Task: estimate the GFN1-xTB (tight binding) result for ordered Si0.5Ge0.5 (P3m1).
Answer: unit-cell volume 138.5 Å³ and number of atoms in the cell 6